Computed values

Task: estimate the DFT (r2SCAN) result for Sr8Ni7H24 (strontium nickel hydride) (I4/mmm).
Answer: contrast of the reflectance between polarisations at 555 nm 0 points

Task: estimate the DFT (r2SCAN) result for Sc19Zr8N26 (scandium zirconium nitride) (Fm-3m).
Answer: contrast of the reflectance between polarisations at 555 nm 0 points